DFT results

Q: What does r2SCAN meta-GGA give for Ce2Ni3PtSi4 (space group P-4m2)?
A: The unit cell volume is 157.6 Å³ and the number of atoms in the cell is 10.

Q: What does r2SCAN meta-GGA give for CsTlO (space group P-1)?
A: The volume of the unit cell (Z = 2) is 171.5 Å³.

Q: What does r2SCAN meta-GGA give for Mg3In2Al (space group Cmmm)?
A: The volume of the conventional unit cell (Z = 2) is 256.4 Å³ and the volume per atom is 21.37 Å³.

Q: What does DFT (PBEsol) give for LiAg2Al (space group Fm-3m)?
A: The cell volume (Z = 4) is 242.6 Å³.

Task: estimate the MACE-MPA-0 (machine-learned potential) result for MgTiO3 (space group R3m).
Answer: unit cell volume (hexagonal axes) 182.1 Å³, number of formula units Z 3 and volume per atom 12.14 Å³

Task: estimate the SevenNet-l3i5 (machine-learned potential) result for ZnInGaO4 (space group R3m).
Answer: cell volume (hexagonal axes, Z = 3) 255.4 Å³

Q: What does MACE-MPA-0 (machine-learned potential) give for ZrSi3O8 (space group C2)?
A: The unit cell volume is 437.5 Å³, the number of formula units Z is 2 and the volume per atom is 18.23 Å³.

Task: estimate the r2SCAN meta-GGA result for Ni3Pt6InSn2Sb6 (space group Cmcm).
Answer: volume of the unit cell 1487 Å³ and number of atoms in the cell 72

Q: What does PET-OMAD-S (machine-learned potential) give for A15 V3Ge (space group Pm-3n)?
A: The unit cell volume is 104.0 Å³ and the number of atoms in the cell is 8.

Q: What does rev-vdW-DF2 give for Ga7AsSe20 (space group Cm)?
A: The volume of the unit cell (56 atoms) is 1417 Å³ and the volume per atom is 25.31 Å³.

Q: What does r2SCAN meta-GGA give for CaCu2Si (space group P21/c)?
A: The unit cell volume (16 atoms) is 265.1 Å³.

Q: What does r2SCAN meta-GGA give for ScSnS3 (space group R-3)?
A: The unit-cell volume (hexagonal axes, 30 atoms) is 743.1 Å³.

Task: estimate the r2SCAN meta-GGA result for CsNaMoCl6 (space group P312).
Answer: volume of the conventional unit cell 308.0 Å³ and number of atoms in the cell 9

Task: estimate the r²SCAN+rVV10 result for AuRuF7 (space group P212121).
Answer: unit cell volume 514.4 Å³ and number of formula units Z 4

Task: estimate the optB86b-vdW result for Hf2NiAl (space group Pmm2).
Answer: volume of the conventional unit cell 69.25 Å³ and number of atoms in the cell 4

Task: estimate the r2SCAN meta-GGA result for B2P2O7F2 (space group C2).
Answer: volume of the conventional unit cell 297.2 Å³ and number of atoms in the cell 26

Task: estimate the N12 result for VWP2 (space group Pmc21).
Answer: unit cell volume (Z = 2) 105.9 Å³

Task: estimate the DFT (PBEsol) result for Ga2Al2NAs3 (space group Cm).
Answer: volume of the unit cell 304.1 Å³ and number of atoms in the cell 16

Q: What does r2SCAN meta-GGA give for SrZnSb2 (space group P4/nmm)?
A: The volume of the unit cell (8 atoms) is 223.9 Å³ and the volume per atom is 27.99 Å³.

Q: What does r2SCAN meta-GGA give for TiHf2NbO8 (space group C2/m)?
A: The volume of the unit cell (Z = 2) is 287.6 Å³ and the volume per atom is 11.98 Å³.

Task: estimate the DFT (PBEsol) result for SrCdSbH (space group P3m1).
Answer: volume of the conventional unit cell 92.11 Å³ and number of atoms in the cell 4

Task: estimate the PBEsol+D3(BJ) result for NaCaCdSb (space group F-43m).
Answer: volume of the conventional unit cell (Z = 4) 394.2 Å³

Q: What does r²SCAN+rVV10 give for Pt2Te (space group P63/mmc)?
A: The volume of the conventional unit cell is 115.9 Å³, the number of atoms in the cell is 6 and the volume per atom is 19.32 Å³.

Q: What does r2SCAN meta-GGA give for Ba2Au3ZnSn4 (space group P-4m2)?
A: The cell volume V (10 atoms) is 261.0 Å³.